DFT results

PrYCu2O2S2 (P4mm) was studied in DFT-r2SCAN, where its distance between the nearest yttrium and oxygen atoms equals 2.22 Å, its distance between the nearest praseodymium and oxygen atoms equals 2.34 Å and its distance between the nearest copper and sulfur atoms equals 2.37 Å.
KCmSe2 (R-3m) was studied in r²SCAN+rVV10, where its dNN(Cm–Se) equals 2.93 Å and its distance between the nearest potassium and selenium atoms equals 3.29 Å.
Within r²SCAN+rVV10, Cs2LiEuBr6 (Fm-3m) is found to have a distance between the nearest lithium and bromine atoms of 2.69 Å, a distance between the nearest europium and bromine atoms of 2.83 Å and a distance between the nearest cesium and bromine atoms of 3.90 Å.
Within DFT-r2SCAN, La4Ti5Te3O24 (P1) is found to have a distance between the nearest titanium and oxygen atoms of 1.75 Å, a distance between the nearest tellurium and oxygen atoms of 1.89 Å and a distance between the nearest lanthanum and oxygen atoms of 2.35 Å.
Zr4Zn3Al (P4/mmm) was studied in DFT-r2SCAN, where its distance between the nearest zirconium and zinc atoms equals 2.88 Å and its distance between the nearest zirconium and aluminum atoms equals 2.97 Å.
Within DFT-r2SCAN, Sr2RhIr3Si4 (P-4m2) is found to have a distance between the nearest iridium and silicon atoms of 2.43 Å, a distance between the nearest rhodium and silicon atoms of 2.43 Å and a distance between the nearest strontium and iridium atoms of 3.21 Å.
BN2H7 (Pbcn) was studied in r²SCAN+rVV10, where its distance between the nearest nitrogen and hydrogen atoms equals 1.02 Å and its distance between the nearest boron and hydrogen atoms equals 1.21 Å.
Within r²SCAN+U, MgNiO3 (R-3) is found to have a distance between the nearest nickel and oxygen atoms of 1.86 Å and a distance between the nearest magnesium and oxygen atoms of 1.99 Å.
Within r²SCAN+rVV10, AgHg2NpO6 (P-1) is found to have a distance between the nearest neptunium and oxygen atoms of 1.84 Å, a distance between the nearest mercury and oxygen atoms of 2.02 Å and a distance between the nearest silver and oxygen atoms of 2.16 Å.
Within DFT-r2SCAN, Lu3IrO7 (P21/m) is found to have a distance between the nearest iridium and oxygen atoms of 1.89 Å and a distance between the nearest lutetium and oxygen atoms of 2.15 Å.
Within r²SCAN+rVV10, Cs5InCl6 (C2/m) is found to have a distance between the nearest indium and chlorine atoms of 3.26 Å and a distance between the nearest cesium and chlorine atoms of 3.41 Å.
Within DFT-r2SCAN, Ba2Pd5Cu5 (Pmmm) is found to have a distance between the nearest palladium and copper atoms of 2.60 Å, a nearest-neighbour spacing d(Pd–Pd) of 2.75 Å and a distance between the nearest barium and palladium atoms of 3.02 Å.
Within DFT-r2SCAN, Sc4TaN5 (Immm) is found to have a distance between the nearest tantalum and nitrogen atoms of 2.19 Å and a distance between the nearest scandium and nitrogen atoms of 2.22 Å.
Within r²SCAN+U+rVV10, Na2InVBr6 (P1) is found to have a distance between the nearest vanadium and bromine atoms of 2.55 Å, a distance between the nearest sodium and bromine atoms of 2.88 Å and a distance between the nearest indium and bromine atoms of 3.05 Å.
SmNi2Sb2 (P4/nmm) was studied in DFT-r2SCAN, where its distance between the nearest nickel and antimony atoms equals 2.48 Å and its distance between the nearest samarium and nickel atoms equals 3.23 Å.
Within r²SCAN+rVV10, Mg2AuAlSe4 (I-42m) is found to have a distance between the nearest aluminum and selenium atoms of 2.39 Å, a distance between the nearest magnesium and selenium atoms of 2.56 Å and a distance between the nearest gold and selenium atoms of 2.63 Å.
Within r²SCAN+rVV10, C3H9B3Cl9N3Si3 (R3c) is found to have a distance between the nearest nitrogen and hydrogen atoms of 1.01 Å, a distance between the nearest carbon and hydrogen atoms of 1.09 Å, a distance between the nearest boron and nitrogen atoms of 1.43 Å, a distance between the nearest silicon and carbon atoms of 1.83 Å and a distance between the nearest silicon and chlorine atoms of 2.04 Å.
Within DFT-r2SCAN, Y3BiO6 (R-3) is found to have a distance between the nearest yttrium and oxygen atoms of 2.22 Å and a distance between the nearest bismuth and oxygen atoms of 2.33 Å.
Within DFT-r2SCAN, Sc2Ru3Sn (Cmmm) is found to have a distance between the nearest ruthenium and tin atoms of 2.75 Å and a distance between the nearest scandium and ruthenium atoms of 2.75 Å.
NpSn3 (Pm-3m) was studied in DFT-r2SCAN, where its distance between the nearest neptunium and tin atoms equals 3.31 Å.
Within DFT-r2SCAN, LaMn2Ni3 (P6/mmm) is found to have a distance between the nearest manganese and nickel atoms of 2.48 Å and a distance between the nearest lanthanum and manganese atoms of 3.04 Å.
YBCO6.5 (Fmmm) was studied in r²SCAN+U, where its distance between the nearest copper and oxygen atoms equals 1.82 Å, its distance between the nearest yttrium and oxygen atoms equals 2.37 Å and its distance between the nearest barium and oxygen atoms equals 2.69 Å.
Na2BaMnF6 (R3) was studied in r²SCAN+U, where its distance between the nearest manganese and fluorine atoms equals 2.13 Å, its distance between the nearest sodium and fluorine atoms equals 2.19 Å and its distance between the nearest barium and fluorine atoms equals 2.53 Å.
Within r²SCAN+rVV10, Sr4AuBi2Sb2 (C2/m) is found to have a distance between the nearest gold and antimony atoms of 2.67 Å, a nearest-neighbour spacing d(Bi–Bi) of 3.08 Å and a distance between the nearest strontium and gold atoms of 3.16 Å.
Within r²SCAN+rVV10, Bi2ZnO4 (C2/m) is found to have a distance between the nearest zinc and oxygen atoms of 1.96 Å and a distance between the nearest bismuth and oxygen atoms of 2.15 Å.
Within DFT-r2SCAN, B2 LaMg (Pm-3m) is found to have a distance between the nearest lanthanum and magnesium atoms of 3.45 Å.
Within r²SCAN+rVV10, RbKAuSb (Ama2) is found to have a distance between the nearest gold and antimony atoms of 2.66 Å, a distance between the nearest potassium and gold atoms of 3.52 Å and a distance between the nearest rubidium and potassium atoms of 3.59 Å.
Within r²SCAN+rVV10, C16H14Cl2O2 (P-1) is found to have a distance between the nearest carbon and hydrogen atoms of 1.08 Å, a nearest-neighbour spacing d(C–C) of 1.39 Å, a distance between the nearest carbon and oxygen atoms of 1.41 Å and a distance between the nearest carbon and chlorine atoms of 1.74 Å.
Hf3Pd4Ge2Si2 (Immm) was studied in DFT-r2SCAN, where its distance between the nearest palladium and germanium atoms equals 2.46 Å, its distance between the nearest palladium and silicon atoms equals 2.47 Å, its distance between the nearest hafnium and silicon atoms equals 2.82 Å and its distance between the nearest hafnium and germanium atoms equals 2.88 Å.
Within DFT-r2SCAN, ErNi9In2 (P4/mbm) is found to have a nearest-neighbour spacing d(Ni–Ni) of 2.36 Å, a distance between the nearest nickel and indium atoms of 2.59 Å and a distance between the nearest erbium and nickel atoms of 2.98 Å.
Within r²SCAN+U, KNaNpBr6 (P-31c) is found to have a distance between the nearest neptunium and bromine atoms of 2.78 Å, a distance between the nearest sodium and bromine atoms of 2.96 Å and a distance between the nearest potassium and bromine atoms of 3.30 Å.
Rb2HgO2 (I4/mmm) was studied in DFT-r2SCAN, where its distance between the nearest mercury and oxygen atoms equals 1.97 Å and its distance between the nearest rubidium and oxygen atoms equals 2.77 Å.